Calculated properties

Formula  Space group  Theory  Worst-axis resistivity scaling figure of merit ρ0 × λ [×10⁻¹⁶ Ω m²]
SrPd5In7  Imm2  r2SCAN  21.6